According to r2SCAN+rVV10 shifted to the HSE06 gap, C12H14N2NiO4 in C2/c has a refractive index extrapolated to infinite wavelength of 1.69, an electronic contribution to the dielectric constant of 2.84, a refractive index at 589 nm of 1.72, a long-wavelength birefringence of 0.128, an optical anisotropy Δn (589 nm) of 0.144 and an Abbe no. of 27.
According to r2SCAN+rVV10 shifted to the HSE06 gap, KYSiSe4 in P21 has a refractive index extrapolated to infinite wavelength of 2.31, an electronic contribution to the dielectric constant of 5.35, a refractive index at 589 nm of 2.44, a long-wavelength birefringence of 0.112, an optical anisotropy Δn (589 nm) of 0.143 and an Abbe no. of 14.
According to r2SCAN+rVV10 shifted to the HSE06 gap, C22H16N6O10Zn in P-1 has a refractive index extrapolated to infinite wavelength of 1.83, an electronic contribution to the dielectric constant of 3.33, a refractive index at 589 nm of 1.89, a long-wavelength birefringence of 0.524, an optical anisotropy Δn (589 nm) of 0.607 and an Abbe no. of 17.
According to r2SCAN shifted to the HSE06 gap, Na2Li2ZrSe4 in C2/m has a refractive index extrapolated to infinite wavelength of 2.49, an electronic contribution to the dielectric constant of 6.21, a refractive index at 589 nm of 2.64, a long-wavelength birefringence of 0.203, an optical anisotropy Δn (589 nm) of 0.219 and an E_onset (direct absorption, α = 1/μm) of 1.71 eV.
At the r2SCAN+rVV10 shifted to the HSE06 gap level, DyYS2Br2 in Pmm2 shows a refractive index extrapolated to infinite wavelength of 2.11, an electronic contribution to the dielectric constant of 4.46, a refractive index at 589 nm of 2.20, a long-wavelength birefringence of 0.112, an optical anisotropy Δn (589 nm) of 0.148 and an Abbe no. of 18.
According to r2SCAN shifted to the HSE06 gap, MgIn2O4 in Cm has a refractive index extrapolated to infinite wavelength of 1.91, an electronic contribution to the dielectric constant of 3.66, a refractive index at 589 nm of 1.97, a long-wavelength birefringence of 0.037, an optical anisotropy Δn (589 nm) of 0.040 and an Abbe no. of 20.
According to r2SCAN shifted to the HSE06 gap, SrZr(AsO4)2 in C2/m has a refractive index extrapolated to infinite wavelength of 1.74, an electronic contribution to the dielectric constant of 3.03, a refractive index at 589 nm of 1.76, a long-wavelength birefringence of 0.046, an optical anisotropy Δn (589 nm) of 0.048 and an Abbe no. of 48.
At the r2SCAN+rVV10 shifted to the HSE06 gap level, K2MgTe2 in Ibam shows a refractive index extrapolated to infinite wavelength of 2.08, an electronic contribution to the dielectric constant of 4.32, a refractive index at 589 nm of 2.20, a long-wavelength birefringence of 0.038, an optical anisotropy Δn (589 nm) of 0.048 and an Abbe no. of 12.
At the r2SCAN+rVV10 shifted to the HSE06 gap level, C14H9NOS in P21 shows a refractive index extrapolated to infinite wavelength of 1.88, an electronic contribution to the dielectric constant of 3.52, a refractive index at 589 nm of 1.95, a long-wavelength birefringence of 0.457, an optical anisotropy Δn (589 nm) of 0.537 and an Abbe no. of 14.
According to r2SCAN shifted to the HSE06 gap, YAgSeS in Cmm2 has a refractive index extrapolated to infinite wavelength of 2.66, an electronic contribution to the dielectric constant of 7.09, a refractive index at 589 nm of 2.93, a long-wavelength birefringence of 0.089, an optical anisotropy Δn (589 nm) of 0.062 and an E_onset (direct absorption, α = 1/μm) of 2.49 eV.
At the r2SCAN+rVV10 shifted to the HSE06 gap level, KCuInCl6 in C2 shows a refractive index extrapolated to infinite wavelength of 1.72, an electronic contribution to the dielectric constant of 2.96, a refractive index at 589 nm of 1.76, a long-wavelength birefringence of 0.106, an optical anisotropy Δn (589 nm) of 0.128 and an Abbe no. of 25.
At the r2SCAN+U shifted to the HSE06 gap level, Rb2FeSbF6 in I4/mmm shows a refractive index extrapolated to infinite wavelength of 1.64, an electronic contribution to the dielectric constant of 2.68, a refractive index at 589 nm of 1.71, a long-wavelength birefringence of 0.029, an optical anisotropy Δn (589 nm) of 0.038 and an E_onset (direct absorption, α = 1/μm) of 2.15 eV.
At the r2SCAN+U shifted to the HSE06 gap level, Pb2NiPuO8 in Cmmm shows a refractive index extrapolated to infinite wavelength of 2.28, an electronic contribution to the dielectric constant of 5.20, a refractive index at 589 nm of 2.39, a long-wavelength birefringence of 0.260, an optical anisotropy Δn (589 nm) of 0.300 and an E_onset (direct absorption, α = 1/μm) of 3.13 eV.
According to r2SCAN+U shifted to the HSE06 gap, FeOF in Pmn21 has a refractive index extrapolated to infinite wavelength of 1.98, an electronic contribution to the dielectric constant of 3.93, a refractive index at 589 nm of 2.07, a long-wavelength birefringence of 0.173, an optical anisotropy Δn (589 nm) of 0.203 and an Abbe no. of 16.
At the r2SCAN+U shifted to the HSE06 gap level, Ba2CrO3F in P4/nmm shows a refractive index extrapolated to infinite wavelength of 1.94, an electronic contribution to the dielectric constant of 3.76, a refractive index at 589 nm of 1.98, a long-wavelength birefringence of 0.002, an optical anisotropy Δn (589 nm) of 0.003 and an Abbe no. of 33.
According to r2SCAN+rVV10 shifted to the HSE06 gap, Rb2CuP in Cmcm has a refractive index extrapolated to infinite wavelength of 2.40, an electronic contribution to the dielectric constant of 5.76, a refractive index at 589 nm of 2.77, a long-wavelength birefringence of 0.323, an optical anisotropy Δn (589 nm) of 0.572 and an E_onset (direct absorption, α = 1/μm) of 2.39 eV.
At the r2SCAN shifted to the HSE06 gap level, RbAgO in I4/mmm shows a refractive index extrapolated to infinite wavelength of 1.90, an electronic contribution to the dielectric constant of 3.62, a refractive index at 589 nm of 1.98, a long-wavelength birefringence of 0.148, an optical anisotropy Δn (589 nm) of 0.184 and an Abbe no. of 14.
According to r2SCAN shifted to the HSE06 gap, K2PtO2 in Immm has a refractive index extrapolated to infinite wavelength of 1.98, an electronic contribution to the dielectric constant of 3.93, a refractive index at 589 nm of 2.03, a long-wavelength birefringence of 0.215, an optical anisotropy Δn (589 nm) of 0.242 and an Abbe no. of 29.
According to r2SCAN shifted to the HSE06 gap, SrPb2O2Se in P21/m has a refractive index extrapolated to infinite wavelength of 2.52, an electronic contribution to the dielectric constant of 6.33, a refractive index at 589 nm of 2.77, a long-wavelength birefringence of 0.173, an optical anisotropy Δn (589 nm) of 0.259 and an Abbe no. of 6.5.
At the r2SCAN shifted to the HSE06 gap level, Ba2LuRuO6 in Fm-3m shows a refractive index extrapolated to infinite wavelength of 2.30, an electronic contribution to the dielectric constant of 5.30, a refractive index at 589 nm of 2.47, an E_onset (direct absorption, α = 1/μm) of 2.90 eV, a calculated offset of the absorption onset above the band gap of 0.71 eV and an E_onset (direct absorption, α = 10/μm) of 2.97 eV.
At the r2SCAN+rVV10 shifted to the HSE06 gap level, FrLaS2 in P63/mmc shows a refractive index extrapolated to infinite wavelength of 2.17, an electronic contribution to the dielectric constant of 4.69, a refractive index at 589 nm of 2.27, a long-wavelength birefringence of 0.061, an optical anisotropy Δn (589 nm) of 0.071 and an Abbe no. of 15.
According to r2SCAN+U shifted to the HSE06 gap, Al2VO5 in Cmcm has a refractive index extrapolated to infinite wavelength of 1.97, an electronic contribution to the dielectric constant of 3.87, a refractive index at 589 nm of 2.04, a long-wavelength birefringence of 0.048, an optical anisotropy Δn (589 nm) of 0.066 and an E_onset (direct absorption, α = 1/μm) of 2.43 eV.
At the r2SCAN+U shifted to the HSE06 gap level, BaNiAtO6 in C2 shows a refractive index extrapolated to infinite wavelength of 2.12, an electronic contribution to the dielectric constant of 4.47, a refractive index at 589 nm of 2.33, a long-wavelength birefringence of 0.234, an optical anisotropy Δn (589 nm) of 0.335 and an E_onset (direct absorption, α = 1/μm) of 2.21 eV.
At the r2SCAN shifted to the HSE06 gap level, Zn4B2O7 in C2 shows a refractive index extrapolated to infinite wavelength of 1.66, an electronic contribution to the dielectric constant of 2.76, a refractive index at 589 nm of 1.69, a long-wavelength birefringence of 0.037, an optical anisotropy Δn (589 nm) of 0.040 and an Abbe no. of 39.